Calculated properties

Mg3Pd2In intermetallic (P4/mmm, #123)
functional: DFT (r2SCAN)
Pd 4d partial density of states at the Fermi level per eV per Pd atom: 0.19
In 5s partial density of states at the Fermi level per eV per In atom: 0.079
In 5p partial density of states at the Fermi level per eV per In atom: 0.44

Ti6C3O2 (C2/m)
functional: DFT (r2SCAN)
Ti 3d partial density of states at the Fermi level per eV per Ti atom: 0.50
C 2p partial density of states at the Fermi level per eV per C atom: 0.044
O 2p partial density of states at the Fermi level per eV per O atom: 0.050

Sr3Ir2Sb3 (strontium iridium antimonide) (Cmcm, #63)
functional: r2SCAN+rVV10
Sr 4d partial density of states at the Fermi level per eV per Sr atom: 0.39
Ir 5d partial density of states at the Fermi level per eV per Ir atom: 0.72
Sb 5s partial density of states at the Fermi level per eV per Sb atom: 0.029
Sb 5p partial density of states at the Fermi level per eV per Sb atom: 0.41

Cu2Ag3Zn7 intermetallic (P2/m, #10)
functional: DFT (r2SCAN)
Cu 3d partial density of states at the Fermi level per eV per Cu atom: 0.055
Ag 4d partial density of states at the Fermi level per eV per Ag atom: 0.032
Zn 3d partial density of states at the Fermi level per eV per Zn atom: 0.004

ScMgCu2Ga2 intermetallic (P-3m1, #164)
functional: DFT (r2SCAN)
Sc 3d partial density of states at the Fermi level per eV per Sc atom: 0.88
Cu 3d partial density of states at the Fermi level per eV per Cu atom: 0.13
Ga 4s partial density of states at the Fermi level per eV per Ga atom: 0.022
Ga 4p partial density of states at the Fermi level per eV per Ga atom: 0.50

CeYPt2 intermetallic (Amm2, #38)
functional: DFT (r2SCAN)
Ce 5d partial density of states at the Fermi level per eV per Ce atom: 0.70
Ce 4f partial density of states at the Fermi level per eV per Ce atom: 1.38
Y 4d partial density of states at the Fermi level per eV per Y atom: 0.71
Pt 5d partial density of states at the Fermi level per eV per Pt atom: 0.12

Ca2Au3Zn6 intermetallic (P-62m, #189)
functional: DFT (r2SCAN)
Ca 3d partial density of states at the Fermi level per eV per Ca atom: 0.38
Au 5d partial density of states at the Fermi level per eV per Au atom: 0.048
Zn 3d partial density of states at the Fermi level per eV per Zn atom: 0.005

TiCrFe intermetallic (Amm2, #38)
functional: DFT (r2SCAN)
Ti 3d partial density of states at the Fermi level per eV per Ti atom: 0.57
Cr 3d partial density of states at the Fermi level per eV per Cr atom: 0.82
Fe 3d partial density of states at the Fermi level per eV per Fe atom: 0.59

Sc2NiIn2Sn4 intermetallic (Cmmm, #65)
functional: DFT (r2SCAN)
Sc 3d partial density of states at the Fermi level per eV per Sc atom: 0.73
Ni 3d partial density of states at the Fermi level per eV per Ni atom: 0.35
In 5s partial density of states at the Fermi level per eV per In atom: 0.055
In 5p partial density of states at the Fermi level per eV per In atom: 0.28
Sn 5s partial density of states at the Fermi level per eV per Sn atom: 0.032
Sn 5p partial density of states at the Fermi level per eV per Sn atom: 0.29

LaSc5Mg4 (P4/mmm)
functional: DFT (r2SCAN)
La 5d partial density of states at the Fermi level per eV per La atom: 0.69
La 4f partial density of states at the Fermi level per eV per La atom: 0.092
Sc 3d partial density of states at the Fermi level per eV per Sc atom: 1.09

Th4GeAsTe2 (P2/m, #10)
functional: r2SCAN+rVV10
Te 5s partial density of states at the Fermi level per eV per Te atom: 0.006
Te 5p partial density of states at the Fermi level per eV per Te atom: 0.058

Rh2PtZn3 intermetallic (P-3m1, #164)
functional: DFT (r2SCAN)
Rh 4d partial density of states at the Fermi level per eV per Rh atom: 0.62
Pt 5d partial density of states at the Fermi level per eV per Pt atom: 0.21
Zn 3d partial density of states at the Fermi level per eV per Zn atom: 0.015

V3Rh7 intermetallic (C2/m, #12)
functional: DFT (r2SCAN)
V 3d partial density of states at the Fermi level per eV per V atom: 0.93
Rh 4d partial density of states at the Fermi level per eV per Rh atom: 0.57

Ni5AsSe2 (I4/mmm, #139)
functional: r2SCAN+rVV10
Ni 3d partial density of states at the Fermi level per eV per Ni atom: 0.81
As 4s partial density of states at the Fermi level per eV per As atom: 0.033
As 4p partial density of states at the Fermi level per eV per As atom: 0.40
Se 4p partial density of states at the Fermi level per eV per Se atom: 0.48

V6Cr5Rh intermetallic (Immm, #71)
functional: DFT (r2SCAN)
V 3d partial density of states at the Fermi level per eV per V atom: 0.65
Cr 3d partial density of states at the Fermi level per eV per Cr atom: 0.39
Rh 4d partial density of states at the Fermi level per eV per Rh atom: 0.16

Sc2Ir5B2P (P4/mbm, #127)
functional: DFT (r2SCAN)
Sc 3d partial density of states at the Fermi level per eV per Sc atom: 0.13
Ir 5d partial density of states at the Fermi level per eV per Ir atom: 0.22
B 2p partial density of states at the Fermi level per eV per B atom: 0.079
P 3p partial density of states at the Fermi level per eV per P atom: 0.14